Calculated properties

Within r2SCAN+rVV10, monoclinic BiCeTl₂S₄ (P2/m, monoclinic) is found to have a distance to the convex hull of 2 meV per atom, a cohesive energy per atom of 4.08 eV per atom, a density ρ of 6.70 g/cm3 and a formation energy per atom including spin-orbit coupling of -1.009 eV per atom. monoclinic MnSrK₂Br₆ (P2₁/c, monoclinic) was studied in r2SCAN+U+rVV10, where its distance to the convex hull equals 31 meV per atom and its density ρ equals 3.64 g/cm3. RbErZnS3 (Cmcm) was studied in r2SCAN+rVV10 (remark: 4f levels left out), where its distance to the convex hull equals 2 meV per atom and its density ρ equals 4.63 g/cm3. cubic YTlFr₂F₆ (Fm3̄m, cubic) was studied in r2SCAN meta-GGA, where its distance to the convex hull equals 0.0 meV per atom, its density ρ equals 6.21 g/cm3 and its formation energy per atom including spin-orbit coupling equals -3.304 eV per atom. trigonal La₂SiCl₂ (P3̄m1, trigonal) was studied in r2SCAN+rVV10, where its distance to the convex hull equals 14 meV per atom, its cohesive energy per atom equals 5.09 eV per atom and its density ρ equals 4.33 g/cm3. Within r2SCAN+U, Na2Ce3Br8 (P1) is found to have a distance to the convex hull of 42 meV per atom and a density ρ of 4.24 g/cm3. Within r2SCAN+rVV10, triclinic C₁₀H₁₂S₄ (P1̄, triclinic) is found to have a distance to the convex hull of 149 meV per atom, a cohesive energy per atom of 4.52 eV per atom and a density ρ of 1.58 g/cm3. Within r2SCAN+U, monoclinic manganese hexafluorosilicate (P2₁/c, monoclinic) is found to have a distance to the convex hull of 0.0 meV per atom and a density ρ of 3.33 g/cm3. Within r2SCAN meta-GGA, rhombohedral ScPb₄Sb₃O₁₃ (R3m, rhombohedral) is found to have a distance to the convex hull of 0.0 meV per atom, a cohesive energy per atom of 4.66 eV per atom, a density ρ of 8.10 g/cm3 and a formation energy per atom including spin-orbit coupling of -1.746 eV per atom. RuCd2H6 (Fm-3m) was studied in r2SCAN meta-GGA, where its distance to the convex hull equals 8 meV per atom, its cohesive energy per atom equals 2.51 eV per atom and its density ρ equals 6.78 g/cm3. Within r2SCAN+rVV10, monoclinic PuBiRb₂Se₄ (P2/m, monoclinic) is found to have a distance to the convex hull of 0.0 meV per atom, a cohesive energy per atom of 3.71 eV per atom, a density ρ of 6.15 g/cm3 and a formation energy per atom including spin-orbit coupling of -1.322 eV per atom. Within r2SCAN+rVV10, monoclinic C₇H₄CdN₄O₃ (P2₁/c, monoclinic) is found to have a distance to the convex hull of 161 meV per atom, a cohesive energy per atom of 5.23 eV per atom and a density ρ of 2.57 g/cm3. Within r2SCAN+rVV10, monoclinic Tl₃IF₂ (P2₁/m, monoclinic) is found to have a distance to the convex hull of 6 meV per atom, a cohesive energy per atom of 3.21 eV per atom, a density ρ of 7.92 g/cm3 and a formation energy per atom including spin-orbit coupling of -1.409 eV per atom. CuNb2O6 (C2/m) was studied in r2SCAN meta-GGA, where its distance to the convex hull equals 53 meV per atom, its cohesive energy per atom equals 6.12 eV per atom and its density ρ equals 5.27 g/cm3. Experiment gives CuNb2O6 (phase not stated) a density of 5.6 g/cm³. Within r2SCAN+rVV10, (NH4)2SO4 (Pnma) is found to have a distance to the convex hull of 6 meV per atom, a cohesive energy per atom of 3.76 eV per atom and a density ρ of 1.82 g/cm3. In experiments on (NH4)2SO4 (Pnma), the density is 1.77 g/cm³ (mascagnite, orthorhombic). K3BiPu2O9 (Cm) was studied in r2SCAN meta-GGA, where its distance to the convex hull equals 33 meV per atom, its cohesive energy per atom equals 4.76 eV per atom, its density ρ equals 6.52 g/cm3 and its formation energy per atom including spin-orbit coupling equals -2.335 eV per atom.